First-principles data

compound, symmetry, case, functional, remark, result, expt.
YPt4In4, P63/mmc, -, DFT (r2SCAN), -, L* 77; a* 2; colour coordinate b* 9; metric chroma C*ab 10, -
CSc2Zn, P63/mmc, -, DFT (r2SCAN), -, "unscreened plasma energy of the conduction electrons 3.14 eV; minimum principal-axis bare plasma energy ħω_p,min 1.15 eV; lowest bulk plasmon energy 12.28 eV; solar absorptance αs (opaque) 48 %; visible light transmission (VLT) through a 10 nm film 34 %; width of the hyperbolic region 0.01 eV", -
BaBiLaO6Sr, P-1, -, hybrid DFT (HSE06), -, calculated minimum direct energy gap 3.97 eV; density ρ 6.79 g cm⁻³; formation energy with respect to competing phases 10 meV/atom, -
AgCaSn, P-6m2, -, DFT (r2SCAN), -, minimum silver–tin bond distance d_min 2.79 Å; minimum calcium–silver bond distance d_min 3.33 Å, -
Sc5Pd2Bi, I4/mcm, -, DFT (r2SCAN), -, (ρλ)_max (worst transport axis) 43.5 ×10⁻¹⁶ Ω m², -
LiSmP4O12, C2/c, at 300 K, DFT (r2SCAN), -, percentage ratio of third-order to harmonic forces under classical thermal sampling 13; percent of heat-carrying phonon scattering due to four-phonon processes 14; coherences' conductivity κC as a percentage of total lattice thermal conductivity 11, -
FLa2NTe, I-4m2, -, DFT (r2SCAN), -, ω_max 525 cm⁻¹; highest LO phonon frequency at Γ 524 cm⁻¹; arithmetic mean of the phonon frequencies 205 cm⁻¹; Debye temperature θD from the average phonon frequency 394 K; largest gap in the phonon spectrum 65 cm⁻¹; zero-point energy correction 38.2 meV/atom, -
Al3RuSc10, P63/mmc, -, DFT (r2SCAN), -, Al quadrupolar coupling magnitude 5.22 MHz; highest nuclear quadrupole resonance frequency of aluminum 1.55 MHz, -
Ga4GeO4, I-4, -, DFT (r2SCAN), -, calculated minimum direct energy gap 1.46 eV, -
RbNa8Ga3P6, Pnma, -, DFT (r2SCAN), -, energy above the hull (EAH) 0.0 meV/atom; cohesive energy per atom 2.68 eV/atom; density ρ 2.61 g cm⁻³, "RbNa8Ga3P6 (phase not stated): density 2.58 g/cm³ (single crystal, 200 K, orthorhombic, X-ray density)"
zirconium silicate, I41/amd, N dopant on an O site adjacent to an Y dopant on a Zr site (N_O–Y_Zr), PBE0, the host may rearrange around N_O–Y_Zr(+1), transition level ε(+1/0) measured from the VBM 1.93 eV, -
epsilon-FeSi, P213, -, revTPSS, -, Fe spin moment 0.00 Bohr magnetons, -
Al2C2Ca, P-3m1, -, DFT (r2SCAN), -, atomic volume 13.0 Å3/atom, -
MgSe4Zn3, I-42m, -, r2SCAN shifted to the HSE06 gap, -, "calculated onset–gap separation (E_onset − E_gap) 0.02 eV; photon energy hν at the 10 per micron onset of direct absorption 3.89 eV; linear absorption coefficient (direct transitions, 589 nm) 0.00 per μm; ideal solar conversion efficiency of a 0.5 micron thick PV cell without phonon-assisted absorption 8.4 %", -
Ge2Li2SrZn2, R-3m, -, DFT (r2SCAN), -, mean atoms-in-molecules (AIM) charge on Li 0.86 e; mean atoms-in-molecules (AIM) charge on Sr 1.40 e; mean atoms-in-molecules (AIM) charge on Zn -0.15 e; mean atoms-in-molecules (AIM) charge on Ge -1.40 e, -
rocksalt lead selenide, Fm-3m, -, PBE0, -, cell length a 6.167 Å, "a = 6.12 Å (cubic, 298 K)"
Li3BiMnO6, C2, -, r2SCAN+U, -, atomic volume 10.6 Å3/atom, -
PZT 20/80, Cmm2, "Al dopant on a Ti site (Al_Ti), site 4e at 0 0.1 0.45", r2SCAN with HSE06 band edges, -, "PL FWHM (300 K, electron capture, initial charge 0) 0.55 eV", -
Co24Fe5, I-43m, (110) slab, DFT (r2SCAN), -, work function φ 4.60 eV, -
AlAs5BGa3, R3m, -, PET-OMAD-S (machine-learned potential), -, lowest q = 0 optical phonon frequency ν_opt (minus sign if imaginary) 43.11 cm⁻¹, -
Ba2O6SrW, R-3, -, hybrid DFT (HSE06), -, high-frequency dielectric constant ε∞ 3.91; optical index n 1.98; birefringence 0.010; below-bandgap Fresnel reflectance 0.108; electronic dipole polarizability 18.6 Å³ per formula unit, -
Fe2TaTi5, P-4m2, -, EAM (force field), -, atomic volume 16.3 Å3/atom, -
Tl3BO3, P63/m, at 300 K, DFT (r2SCAN), -, κL ∥ a (within one 100 nm grain) 0.66 W m-1 K-1; κL ∥ b (within one 100 nm grain) 0.66 W m-1 K-1, -
amorphous TiO2-TeO2 (molar ratio 35:65), -, -, r2SCAN+rVV10, a learned potential made the glass, density ρ 5.00 g cm⁻³, -
Cs3Mn3O16V4, P-1, -, r2SCAN+U, -, shear modulus 20.7 GPa; Young's modulus 52.5 GPa; Poisson's ratio 0.27; density ρ 3.89 g cm⁻³; bulk modulus under hydrostatic loading 34.7 GPa; universal anisotropy index A^U 1.4, -
Au6Zn5, Immm, -, DFT (r2SCAN), -, Au 5d partial density of states at the Fermi level per eV per Au atom 0.065; Zn 3d partial density of states at the Fermi level per eV per Zn atom 0.006, -
"largely disordered Zr3Rh on ZrO2, with 7 interfacial O atoms per nm²", -, -, r2SCAN with HSE06 band edges, a learned potential made the glass; doubtful, Schottky barrier height for holes 4.345 eV, -
Sc5Zr5Sb6, Amm2, -, DFT (r2SCAN), -, Sb 5p orbital occupancy per atom 3.7; EF-referenced center of mass of the occupied Sb 5p partial DOS -3.62 eV, -
Bi2O5S, P1, -, r2SCAN+rVV10, -, density ρ 7.82 g cm⁻³; formation energy with respect to competing phases 106 meV/atom; cohesive energy per atom 4.18 eV/atom, -
Fe8NiRh7, Pm-3m, -, DFT (r2SCAN), -, calculated band gap 0.00 eV, -
Ag2Cu2Sn, R-3m, -, r2SCAN+rVV10, -, shear modulus 25 GPa; Young's modulus 69 GPa, -
Cu3InNi4, Pmma, -, DFT (r2SCAN), -, density of electronic states at εF 0.59 per eV per atom, -